DFT results

Cs2Ba3Cu2Sb2S10 [C2/m], O substitutional on S (OS), lattice site 8j, frac. coords. 0.17 0.26 0.23, grown under conditions where the defect forms most readily
functional: r2SCAN+rVV10 with HSE06 band edges
remark: further charges may be stable
formation energy with the Fermi level at midgap: 0.86 eV

ordered Mg0.5Cd0.5Se [P3m1], vanadium substitutional on Mg, in the growth limit that most favours this defect
functional: r2SCAN+rVV10 with HSE06 band edges
formation energy with the Fermi level at midgap: 0.93 eV

Y(CN2)F [P21/m], S substitutional on F (SF), in equilibrium with the competing phases the host would decompose into
functional: r2SCAN with HSE06 band edges
remark: further charges may be stable
formation energy with the Fermi level at midgap: 2.23 eV

ZnBeSe2 [I-42d], interstitial Be (Be_i), in the growth limit that most favours this defect
functional: r2SCAN with HSE06 band edges
remark: further charges may be stable
formation energy with the Fermi level at midgap: 3.00 eV

rhombohedral BaTiO3 [R3m], K on Ba's site, in the growth that favours it most
functional: r2SCAN with HSE06 band edges
remark: further charges may be stable
formation energy with the Fermi level at midgap: 0.01 eV

Ba(ClO3)2·H2O [C2/c], N substitutional on O (NO), 8f (0.12, 0.36, 0.12), at equilibrium with the competing phases the host would decompose into
functional: r2SCAN with HSE06 band edges
formation energy with the Fermi level at midgap: 5.40 eV

half-Heusler ScPdSb [F-43m], Se substitutional on Sb (SeSb), in the growth limit that most favours this defect
functional: r2SCAN with HSE06 band edges
remark: further charges may be stable
formation energy with the Fermi level at midgap: 1.61 eV

Ti2Ir2BiAs [Pm], vacant As site (VAs), Wyckoff site 1b, x = 0.62, y = 0.5, z = 0.39, growth conditions minimizing the defect formation energy
functional: r2SCAN with HSE06 band edges
remark: further charges may be stable
formation energy with the Fermi level at midgap: 3.86 eV

Ag2GaBO4 [I-4], Be on B's site, in equilibrium with the phases into which the crystal would decompose
functional: r2SCAN with HSE06 band edges
remark: further charges may be stable
formation energy with the Fermi level at midgap: 0.70 eV

ordered Sr0.75Ca0.25O [Cmmm], vacant O site (VO), Wyckoff position 4i (0, 0.26, 0), at the chemical potential limit that most favours the defect
functional: r2SCAN with HSE06 band edges
remark: further charges may be stable
formation energy with the Fermi level at midgap: -0.49 eV

C19H13BrO3S [P-1], vacant Br site (VBr), in equilibrium with the competing phases the host would decompose into
functional: r2SCAN+rVV10 with HSE06 band edges
formation energy with the Fermi level at midgap: 1.74 eV

stannite Cu2CdSnTe4, Ho substitutional on Cd (HoCd), in the growth limit that most favours this defect
functional: r2SCAN+rVV10 with HSE06 band edges
formation energy with the Fermi level at midgap: 1.50 eV

CaMg2As2 [P-3m1], interstitial As (As_i), in the growth limit that most favours this defect
functional: r2SCAN with HSE06 band edges
remark: further charges may be stable
formation energy with the Fermi level at midgap: 2.71 eV

CuHgSeBr [Pmma], vacant Hg site (VHg), defect at 2f (0.25, 0.5, 0.72), referenced to the host's decomposition phases
functional: r2SCAN+rVV10 with HSE06 band edges
remark: further charges may be stable
formation energy with the Fermi level at midgap: 1.07 eV

Mg2ZnTe3 [Cc], Zn on the Mg site (ZnMg), Wyck. 4a, frac. coords. 0.0 0.25 0.5, most defect-favoring growth limit
functional: r2SCAN+rVV10 with HSE06 band edges
formation energy with the Fermi level at midgap: 0.05 eV

dilithium naphthalenedicarboxylate [P21/c], Cl substitutional on O (ClO), 4e site (0.08, 0.04, 0.69), in equilibrium with the decomposition products of the host
functional: r2SCAN+rVV10 with HSE06 band edges
remark: further charges may be stable
formation energy with the Fermi level at midgap: 2.59 eV